DFT results

Q: What does r²SCAN give for hexagonal RbLiCrO4 (rubidium lithium chromium oxide) (No. 173)?
A: The strongest infrared line is 918 cm-1, the strongest infrared line's intensity is 1538 km/mol, the total infrared intensity is 3369 km/mol and the highest polar longitudinal frequency is 993 cm-1.

Task: estimate the r2SCAN+rVV10 and r2SCAN result for BiSb3Te6 (R-3m).
Answer: strongest infrared line 59 cm-1, strongest infrared line's intensity 3339 km/mol, total infrared intensity 7919 km/mol and highest polar longitudinal frequency 160 cm-1

Q: What does r²SCAN give for NaNd(SO4)2 (P-1)?
A: The strongest infrared line is 1095 cm-1, the strongest infrared line's intensity is 1869 km/mol, the total infrared intensity is 7514 km/mol and the highest polar longitudinal frequency is 1248 cm-1.

Q: What does r²SCAN give for rhombohedral LiHoSe2 (lithium holmium selenide) (No. 166)?
A: The strongest infrared line is 153 cm-1, the strongest infrared line's intensity is 827 km/mol, the total infrared intensity is 1578 km/mol and the highest polar longitudinal frequency is 316 cm-1.

Task: estimate the r2SCAN+rVV10 and r2SCAN result for tetragonal Cd2TeS (No. 122).
Answer: strongest infrared line 246 cm-1, strongest infrared line's intensity 374 km/mol, total infrared intensity 945 km/mol and highest polar longitudinal frequency 288 cm-1

Task: estimate the r2SCAN+U and HSE06 result for hexagonal BaCo(CO3)F2 (No. 173).
Answer: strongest infrared line 1459 cm-1, strongest infrared line's intensity 2901 km/mol, total infrared intensity 4269 km/mol and highest polar longitudinal frequency 1545 cm-1

Task: estimate the r2SCAN and HSE06 result for triclinic CuCd2(PO4)2 (No. 2).
Answer: strongest infrared line 968 cm-1, strongest infrared line's intensity 1931 km/mol, total infrared intensity 7803 km/mol and highest polar longitudinal frequency 1141 cm-1

Task: estimate the r²SCAN result for Sr2CaWO6 (P21/c).
Answer: strongest infrared line 568 cm-1, strongest infrared line's intensity 1267 km/mol, total infrared intensity 10161 km/mol and highest polar longitudinal frequency 729 cm-1

Task: estimate the r²SCAN result for orthorhombic Ba2PdH4 (barium palladium hydride) (No. 62).
Answer: strongest infrared line 422 cm-1, strongest infrared line's intensity 1037 km/mol, total infrared intensity 7766 km/mol and highest polar longitudinal frequency 1333 cm-1

Q: What does r2SCAN and HSE06 give for BaRuTeO6 (P312)?
A: The strongest infrared line is 408 cm-1, the strongest infrared line's intensity is 2861 km/mol, the total infrared intensity is 5452 km/mol and the highest polar longitudinal frequency is 701 cm-1.

Task: estimate the r²SCAN result for cubic KY3F10 (potassium yttrium fluoride) (No. 225).
Answer: strongest infrared line 296 cm-1, strongest infrared line's intensity 980 km/mol, total infrared intensity 4157 km/mol and highest polar longitudinal frequency 556 cm-1

Task: estimate the r2SCAN+rVV10 and r2SCAN result for beta-indium monoselenide.
Answer: strongest infrared line 176 cm-1, strongest infrared line's intensity 238 km/mol, total infrared intensity 265 km/mol and highest polar longitudinal frequency 212 cm-1